Simulation summary

[r2SCAN shifted to the HSE06 gap] SrLa2IrO6 (space group P21/c): long-wavelength limit of the optical refractive index n_∞ = 2.22, optical dielectric constant = 4.92, n(589 nm) = 1.93, static electronic birefringence = 0.195, Δn(589 nm) = 0.422, photon energy at which the direct absorption coefficient reaches 1 μm⁻¹ = 1.65 eV
[r2SCAN+rVV10 shifted to the HSE06 gap] C₄H₄MnN₈O₂ (space group P2₁/c, no. 14): long-wavelength limit of the optical refractive index n_∞ = 2.15, optical dielectric constant = 4.61, n(589 nm) = 2.89, static electronic birefringence = 0.766, Δn(589 nm) = 2.146, photon energy at which the direct absorption coefficient reaches 1 μm⁻¹ = 2.13 eV
[r2SCAN shifted to the HSE06 gap] Cs3Rb3Zn2O5 (space group Cm): long-wavelength limit of the optical refractive index n_∞ = 1.80, optical dielectric constant = 3.22, n(589 nm) = 1.85, static electronic birefringence = 0.062, Δn(589 nm) = 0.086, Abbe no. = 17
[r2SCAN+rVV10 shifted to the HSE06 gap] As3 Cs5 Ge1 (space group Pnma, no. 62): long-wavelength limit of the optical refractive index n_∞ = 2.57, optical dielectric constant = 6.61, n(589 nm) = 3.22, static electronic birefringence = 0.490, Δn(589 nm) = 1.225, photon energy at which the direct absorption coefficient reaches 1 μm⁻¹ = 1.54 eV
[r2SCAN shifted to the HSE06 gap] Cs3 F4 K1 (space group Cmmm, no. 65): long-wavelength limit of the optical refractive index n_∞ = 1.50, optical dielectric constant = 2.25, n(589 nm) = 1.51, static electronic birefringence = 0.001, Δn(589 nm) = 0.001, Abbe no. = 78
[r2SCAN+rVV10 shifted to the HSE06 gap] Ce1 Cs1 Se3 Sn1 (space group P2₁/m, no. 11): long-wavelength limit of the optical refractive index n_∞ = 2.39, optical dielectric constant = 5.70, n(589 nm) = 2.59, static electronic birefringence = 0.345, Δn(589 nm) = 0.526, photon energy at which the direct absorption coefficient reaches 1 μm⁻¹ = 1.67 eV
[r2SCAN+rVV10 shifted to the HSE06 gap] Cl5 F1 In2 Zr1 (space group I4mm, no. 107): long-wavelength limit of the optical refractive index n_∞ = 2.03, optical dielectric constant = 4.12, n(589 nm) = 2.11, static electronic birefringence = 0.012, Δn(589 nm) = 0.012, Abbe no. = 18
[r2SCAN+rVV10 shifted to the HSE06 gap] Br10 Pr6 Ru1 (space group P1̄, no. 2): long-wavelength limit of the optical refractive index n_∞ = 2.64, optical dielectric constant = 6.99, n(589 nm) = 2.52, static electronic birefringence = 0.248, Δn(589 nm) = 0.651, photon energy at which the direct absorption coefficient reaches 1 μm⁻¹ = 0.73 eV
[r2SCAN shifted to the HSE06 gap] O7 Te3 Tl2 (space group P1̄, no. 2): long-wavelength limit of the optical refractive index n_∞ = 2.17, optical dielectric constant = 4.70, n(589 nm) = 2.26, static electronic birefringence = 0.194, Δn(589 nm) = 0.226, Abbe no. = 17
[r2SCAN shifted to the HSE06 gap] Cr1 Cs1 O8 Se2 (space group P3̄, no. 147): long-wavelength limit of the optical refractive index n_∞ = 1.71, optical dielectric constant = 2.91, n(589 nm) = 1.73, static electronic birefringence = 0.014, Δn(589 nm) = 0.016, Abbe no. = 46
[r2SCAN+rVV10 shifted to the HSE06 gap] Cl7 Cu2 Pb2 (space group C2/m, no. 12): long-wavelength limit of the optical refractive index n_∞ = 2.40, optical dielectric constant = 5.77, static electronic birefringence = 0.940, Δn(589 nm) = 1.962, photon energy at which the direct absorption coefficient reaches 1 μm⁻¹ = 1.11 eV
[r2SCAN shifted to the HSE06 gap] O8 Pa2 Te1 (space group C2/m, no. 12): long-wavelength limit of the optical refractive index n_∞ = 2.16, optical dielectric constant = 4.65, n(589 nm) = 2.22, static electronic birefringence = 0.164, Δn(589 nm) = 0.178, Abbe no. = 25
[r2SCAN+rVV10 shifted to the HSE06 gap] Ac1 Cl6 Cs1 Tl2 (space group R3, no. 146): long-wavelength limit of the optical refractive index n_∞ = 1.78, optical dielectric constant = 3.16, n(589 nm) = 1.82, static electronic birefringence = 0.020, Δn(589 nm) = 0.022, Abbe no. = 29
[r2SCAN shifted to the HSE06 gap] Ru2 S3 Se1 (space group P2₁, no. 4): long-wavelength limit of the optical refractive index n_∞ = 3.61, optical dielectric constant = 13.0, n(589 nm) = 4.08, static electronic birefringence = 0.039, Δn(589 nm) = 0.061, photon energy at which the direct absorption coefficient reaches 1 μm⁻¹ = 2.39 eV
[r2SCAN+rVV10 shifted to the HSE06 gap] C₆H₈O₄ (space group P1, no. 1): long-wavelength limit of the optical refractive index n_∞ = 1.62, optical dielectric constant = 2.64, n(589 nm) = 1.65, static electronic birefringence = 0.278, Δn(589 nm) = 0.305, Abbe no. = 42
[r2SCAN shifted to the HSE06 gap] Ba4CaCu2O6(CO3) (space group Amm2): long-wavelength limit of the optical refractive index n_∞ = 1.93, optical dielectric constant = 3.72, n(589 nm) = 2.00, static electronic birefringence = 0.099, Δn(589 nm) = 0.134, photon energy at which the direct absorption coefficient reaches 1 μm⁻¹ = 2.45 eV
[r2SCAN+U shifted to the HSE06 gap] F6 Ti1 V1 (space group R3̄, no. 148): long-wavelength limit of the optical refractive index n_∞ = 2.28, optical dielectric constant = 5.22, n(589 nm) = 0.05, static electronic birefringence = 0.059, Δn(589 nm) = 0.001, photon energy at which the direct absorption coefficient reaches 1 μm⁻¹ = 1.38 eV
[r2SCAN shifted to the HSE06 gap] rubidium hexafluorogermanate (space group P3̄m1, no. 164): long-wavelength limit of the optical refractive index n_∞ = 1.44, optical dielectric constant = 2.07, n(589 nm) = 1.45, static electronic birefringence = 0.010, Δn(589 nm) = 0.010, Abbe no. = 110 [experiment: Rb2GeF6 (phase not stated): refractive index 1.3961 (at 589 nm, middle principal value)]
[r2SCAN shifted to the HSE06 gap] NdPmO2S (space group P3m1): long-wavelength limit of the optical refractive index n_∞ = 2.18, optical dielectric constant = 4.75, n(589 nm) = 2.24, static electronic birefringence = 0.002, Δn(589 nm) = 0.001, Abbe no. = 27
[r2SCAN shifted to the HSE06 gap] La1 N1 O5 Ta2 (space group Pc, no. 7): long-wavelength limit of the optical refractive index n_∞ = 2.28, optical dielectric constant = 5.20, n(589 nm) = 2.36, static electronic birefringence = 0.176, Δn(589 nm) = 0.220, Abbe no. = 20
[r2SCAN+rVV10 shifted to the HSE06 gap] Ac1 Ga1 Se3 (space group C2/m, no. 12): long-wavelength limit of the optical refractive index n_∞ = 2.61, optical dielectric constant = 6.80, n(589 nm) = 2.81, static electronic birefringence = 0.128, Δn(589 nm) = 0.162, photon energy at which the direct absorption coefficient reaches 1 μm⁻¹ = 2.66 eV
[r2SCAN+U+rVV10 shifted to the HSE06 gap] Ag2 Cl6 K2 Ni1 (space group C2/m, no. 12): long-wavelength limit of the optical refractive index n_∞ = 1.69, optical dielectric constant = 2.86, n(589 nm) = 1.72, static electronic birefringence = 0.057, Δn(589 nm) = 0.061, Abbe no. = 36
[r2SCAN+rVV10 shifted to the HSE06 gap] C₂₂H₂₈N₂O₆ (space group P1̄, no. 2): long-wavelength limit of the optical refractive index n_∞ = 1.75, optical dielectric constant = 3.06, n(589 nm) = 1.81, static electronic birefringence = 0.192, Δn(589 nm) = 0.239, Abbe no. = 16
[r2SCAN shifted to the HSE06 gap] cubic K₂Sn₂O₃: long-wavelength limit of the optical refractive index n_∞ = 2.13, optical dielectric constant = 4.54, n(589 nm) = 2.39, photon energy at which the direct absorption coefficient reaches 1 μm⁻¹ = 1.91 eV, calculated offset of the absorption onset above the band gap = 0.05 eV, photon energy at which the direct absorption coefficient reaches 10 μm⁻¹ = 3.03 eV